[HSE12s] tetragonal ZrCuGe2 (space group P4/nmm): lowest optical phonon at the zone centre (negative if imaginary) = 97.97 cm⁻¹
[GFN1-xTB (tight binding)] tetragonal V4WC4 (space group I4/m): lowest optical phonon at the zone centre (negative if imaginary) = 140.6 cm⁻¹
[MACE-MPA-0 (machine-learned potential)] rock-salt ZrN, applied [001]–[110] shear of +4.5%: lowest optical phonon at the zone centre (negative if imaginary) = 408.2 cm⁻¹
[PET-MAD-S 1.6 (machine-learned potential)] triclinic ordered LiIn0.5Al0.5Se0.5S1.5 (space group P1), ε_biax = +1.6% in the (001) plane: lowest optical phonon at the zone centre (negative if imaginary) = 92.07 cm⁻¹
[HSE06] monoclinic Ga2AlB3N2P4 (space group Cm), ε_biax = +1.5% in the (001) plane: lowest optical phonon at the zone centre (negative if imaginary) = 103.0 cm⁻¹
[MACE-MPA-0 (machine-learned potential)] NbTiFe (space group Imma) (remark: doubtful: it relaxed to a cell whose proportions differ from the given one's by over 8%): lowest optical phonon at the zone centre (negative if imaginary) = 70.75 cm⁻¹
[PBEsol] triclinic ordered Mg0.5Cd0.5GeP1.5As0.5 (space group P1), under uniaxial strain of +3% in the [010] direction: lowest optical phonon at the zone centre (negative if imaginary) = 66.63 cm⁻¹
[HISS] tetragonal ordered Mg0.5Zn0.5S (space group I-42d), under uniaxial strain of +3% in the [110] direction: lowest optical phonon at the zone centre (negative if imaginary) = 110.2 cm⁻¹
[r2SCAN] Ta2Nb2AsN3 (space group Pmm2), +1.6% biaxial strain in the (001) plane, other dimensions held: lowest optical phonon at the zone centre (negative if imaginary) = 83.09 cm⁻¹
[HSE06] tetragonal PbGeTe4 (space group I422): lowest optical phonon at the zone centre (negative if imaginary) = -108.1 cm⁻¹
[rVV10] Zr2SiAsTe2 (space group P-4m2), +1.5% biaxial strain in the (001) plane: lowest optical phonon at the zone centre (negative if imaginary) = 63.55 cm⁻¹
[MACE-MPA-0 (machine-learned potential)] YPtAu2 (space group I4/mmm): lowest optical phonon at the zone centre (negative if imaginary) = 69.89 cm⁻¹
[r2SCAN] monoclinic ordered CdSnAs0.5P1.5 (space group C2): lowest optical phonon at the zone centre (negative if imaginary) = 54.74 cm⁻¹
[LDA] tetragonal MoCo (space group P4/mmm), ε_biax = -1% in the (001) plane: lowest optical phonon at the zone centre (negative if imaginary) = 186.4 cm⁻¹
[rVV10] monoclinic In2BaCl2Br2 (space group C2/m), cell parameters taken from In2PbCl2Br2: lowest optical phonon at the zone centre (negative if imaginary) = 28.88 cm⁻¹
[r2SCAN] tetragonal Li2CdGeSe4 (space group I-42m): lowest optical phonon at the zone centre (negative if imaginary) = -119.0 cm⁻¹, mean electronic relative permittivity = 6.618, long-wavelength refractive index (mean over directions) = 2.573
[r2SCAN+D3(BJ)] rhombohedral ordered InSe0.75S0.25 (space group R3m), uniaxial ε_[11-20] = +1%, ε⊥ = 0: lowest optical phonon at the zone centre (negative if imaginary) = 17.98 cm⁻¹
[r2SCAN+rVV10] trigonal TiV2S4Se2 (space group P-3m1), cell parameters taken from TiSn2S4Se2: lowest optical phonon at the zone centre (negative if imaginary) = -192.4 cm⁻¹
[PBEsol] cubic Hf2AgGa (space group Fm-3m): lowest optical phonon at the zone centre (negative if imaginary) = 110.3 cm⁻¹
[PBEsol] rhombohedral ordered Mg0.2Cd0.2Zn0.6S (space group R3m): lowest optical phonon at the zone centre (negative if imaginary) = 35.47 cm⁻¹, mean electronic relative permittivity = 5.718, long-wavelength refractive index (mean over directions) = 2.391
[r2SCAN] cubic MnPd2Pb (space group Fm-3m): lowest optical phonon at the zone centre (negative if imaginary) = 90.42 cm⁻¹
[rev-vdW-DF2] MoSi2-type Ti2Pd (space group I4/mmm): lowest optical phonon at the zone centre (negative if imaginary) = 153.1 cm⁻¹
[PBEsol] orthorhombic NbIrSi2 (space group Pmc21): lowest optical phonon at the zone centre (negative if imaginary) = 86.49 cm⁻¹, electron-phonon coupling constant λ = 0.369, electrons' mean free path at 300 K = 4.035 nm
[PBEsol] Zn5S2SeTe2 (space group Cm), -1% biaxial strain in the (001) plane: lowest optical phonon at the zone centre (negative if imaginary) = 47.40 cm⁻¹
[PBEsol] tetragonal Pb3GeO8 (space group P-4m2) (remark: doubtful: two programs disagree under PBEsol): lowest optical phonon at the zone centre (negative if imaginary) = -132.4 cm⁻¹
[r2SCAN+D3(BJ)] tetragonal CsMg4PAs2 (space group P4/mmm), at 1.5 gigapascals: lowest optical phonon at the zone centre (negative if imaginary) = 56.34 cm⁻¹, mean electronic relative permittivity = 6.436, long-wavelength refractive index (mean over directions) = 2.537
[PBEsol] tetragonal ordered MgS0.4Te0.6 (space group I-4m2), applied [110]–[001] shear of +1.8%: lowest optical phonon at the zone centre (negative if imaginary) = 39.00 cm⁻¹, mean electronic relative permittivity = 5.261, long-wavelength refractive index (mean over directions) = 2.294
[r2SCAN] orthorhombic PdF4 (space group Fdd2), (001) biaxial strain, ε∥ = +2.4%, ε⊥ = 0: lowest optical phonon at the zone centre (negative if imaginary) = 50.63 cm⁻¹
[HSE06] Rb3LaCl6 (space group R-3): lowest optical phonon at the zone centre (negative if imaginary) = 50.44 cm⁻¹
[PBEsol] tetragonal Li2Be2PBi (space group P4mm): lowest optical phonon at the zone centre (negative if imaginary) = 68.39 cm⁻¹
[r2SCAN] C38-type MnAlGe, at 20 gigapascals: lowest optical phonon at the zone centre (negative if imaginary) = 140.8 cm⁻¹
[rev-vdW-DF2] 1T-PtS2, applied [1-100]–[0001] shear of +1.12%: lowest optical phonon at the zone centre (negative if imaginary) = 292.4 cm⁻¹